DFT results

CaLaMnCrO6 [Pc, monoclinic]
functional: r²SCAN+U
elastic stiffness C11: 332 GPa
elastic stiffness C12: 134 GPa
elastic stiffness C13: 132 GPa
elastic stiffness C22: 312 GPa
elastic stiffness C23: 106 GPa
elastic stiffness C33: 340 GPa

Ta2Nb10Sn3As [Pmmm, orthorhombic]
functional: r2SCAN
elastic stiffness C44: 45.5 GPa
elastic stiffness C55: 46.2 GPa
elastic stiffness C66: 43.9 GPa

Ag2S2O7 (silver pyrosulfate) [P-1, triclinic]
functional: r2SCAN
elastic stiffness C45: 1.0 GPa
elastic stiffness C46: -0.7 GPa
elastic stiffness C56: 4.8 GPa

C14H6CuN7 [C222_1, orthorhombic]
functional: r²SCAN+rVV10
remark: elastically unstable
elastic stiffness C44: 1.3 GPa
elastic stiffness C55: 12.1 GPa
elastic stiffness C66: -0.6 GPa

Sc3GaS6 [Cmc21]
functional: r2SCAN
elastic stiffness C44: 26.4 GPa
elastic stiffness C55: 31.7 GPa
elastic stiffness C66: 22.3 GPa

Mn2WO5 [C2/c, monoclinic]
functional: r²SCAN+U
elastic stiffness C44: 45.8 GPa
elastic stiffness C55: 63.7 GPa
elastic stiffness C66: 47.0 GPa
elastic stiffness C15: 19.9 GPa
elastic stiffness C25: 11.5 GPa
elastic stiffness C35: -38.2 GPa

MnRu5Ga4 [P4/mmm, tetragonal]
functional: r2SCAN
elastic stiffness C11: 334 GPa
elastic stiffness C12: 166 GPa
elastic stiffness C13: 166 GPa
elastic stiffness C33: 337 GPa
elastic stiffness C44: 132 GPa
elastic stiffness C66: 136 GPa

Ti4CoNiP2 [Pm, monoclinic]
functional: r2SCAN
elastic stiffness C11: 335 GPa
elastic stiffness C12: 122 GPa
elastic stiffness C13: 102 GPa
elastic stiffness C22: 269 GPa
elastic stiffness C23: 148 GPa
elastic stiffness C33: 241 GPa